formula	symmetry	functional	bulk modulus [GPa]
Cu2ZrSe2S	C2/m	r2SCAN meta-GGA	50
intermetallic ZrPdGa	P6₃/mmc	PET-OMat-S (machine-learned potential)	126
Sc3Ru2PdGa3	P-62m	r2SCAN meta-GGA	129
niobium beryllium silicide Nb₄₈BeSi₁₅	P1	r2SCAN meta-GGA	189
Y2Be2(BO3)3(OH)·H2O	P1	r²SCAN+rVV10	84
CaAuZn2Ga	Imm2	r2SCAN meta-GGA	73
M'-GdTaO₄	-	r2SCAN meta-GGA	159
intermetallic CoNi₅	Cmmm	EAM (force field)	180